[HSE06] Ta₂TeO₈ [#14]: total magnetic moment = 0.00 μB/formula unit